r²SCAN gives Zr$_2$CuZn$_3$ (P6$_3$/mmc) a total magnetic moment of 2.5 μB/formula unit. r²SCAN gives NaSr$_2$AlP$_3$ (C2/m) a total magnetic moment of 0.00 μB/formula unit. rMGGAC predicts that CrIrGa (P3m1) (remark: another spin order may be lower) has a total magnetic moment of 3.22 μB/formula unit. HSE predicts that Fe2Al (P-3m1) has a total magnetic moment of 5.25 μB/formula unit. GGA-PBEsol predicts that CoPtBe$_2$ (Fm$\bar{3}$m) has a total magnetic moment of 0.00 μB/formula unit. r²SCAN+rVV10 predicts that ZnInGaSe$_4$ (I$\bar{4}$) has a total magnetic moment of 0.00 μB/formula unit. r²SCAN+rVV10 predicts that Na$_2$SnSe$_3$ (Cmc2$_1$) has a total magnetic moment of 0.00 μB/formula unit. r²SCAN+U predicts that Cs$_2$V$_2$O(PO$_4$)$_2$ (P$\bar{1}$) has a total magnetic moment of 0.00 μB/formula unit. r²SCAN predicts that NaDy3S4 (Pm-3m) (remark: 4f moments left out) has a total magnetic moment of 0.00 μB/formula unit. r²SCAN+rVV10 predicts that GaTh$_3$Se$_3$ (Pm$\bar{3}$m) has a total magnetic moment of 0.00 μB/formula unit. r²SCAN predicts that Ni$_2$Pd (P2/m) has a total magnetic moment of 1.94 μB/formula unit. SCAN gives Cr$_3$WSb$_8$ (P422) (remark: another spin order may be lower) a total magnetic moment of 9.97 μB/formula unit. HSE predicts that Co2NiB (I-4) has a total magnetic moment of 3.99 μB/formula unit. vdW-DF-C09 predicts that CoPdNi$_2$ (P$\bar{6}$m2) (remark: another spin order may be lower) has a total magnetic moment of 3.35 μB/formula unit. r²SCAN gives Ni$_3$Pt (I4/mmm) a total magnetic moment of 2.78 μB/formula unit. GGA-PBEsol gives SmCo₂P₂ (I4/mmm) a total magnetic moment of 6.75 μB/formula unit. r²SCAN gives Mn$_3$Co$_2$RhAs$_3$ (Amm2) a total magnetic moment of 9.76 μB/formula unit. GGA-PBE gives YHfFe$_4$ (F$\bar{4}$3m) a total magnetic moment of 6.01 μB/formula unit. PBE0 gives Ba5Dy8Zn4O21 (I4/m) (remark: 4f moments left out) a total magnetic moment of 0.00 μB/formula unit. r²SCAN predicts that Fe$_3$Co$_5$B$_2$ (P4/mbm) has a total magnetic moment of 15.21 μB/formula unit. DFT-LDA predicts that NiCr$_2$S$_4$ (C2/m) (remark: other calculations of this phase find no net moment) has a total magnetic moment of 4.17 μB/formula unit. HSEsol predicts that Cs2AgNdBr6 (Fm-3m) (remark: 4f moments left out) has a total magnetic moment of 0.00 μB/formula unit. r²SCAN gives KOsBeH7 (C2) a total magnetic moment of 0.00 μB/formula unit. GGA-PBE predicts that NdAlO$_2$S (Pmmn) (remark: 4f moments left out) has a total magnetic moment of 0.00 μB/formula unit. r²SCAN+U predicts that Zn$_6$Ni$_{23}$FeO$_{30}$ (Cm) has a total magnetic moment of 6.0 μB/formula unit. r²SCAN gives TlAlS2 (I4/mcm) a total magnetic moment of 0.00 μB/formula unit. r²SCAN+rVV10 predicts that Tl2PdAs2Se5 (C2/c) has a total magnetic moment of 0.00 μB/formula unit. r²SCAN+D4 predicts that Si$_2$SbH (Pnma) has a total magnetic moment of 0.00 μB/formula unit. r²SCAN predicts that Zr$_3$Te (I$\bar{4}$) has a total magnetic moment of 0.00 μB/formula unit. r²SCAN+U+rVV10 predicts that KCu$_2$H$_3$P$_2$O$_8$F$_2$ (C2/m) (remark: the magnetic order is undecided) has a total magnetic moment of 2.00 μB/formula unit. r²SCAN+U gives monoclinic Sr₂CoWO₆ a total magnetic moment of 0.00 μB/formula unit. r²SCAN+rVV10 gives IrAsS$_3$ (Cc) a total magnetic moment of 0.00 μB/formula unit.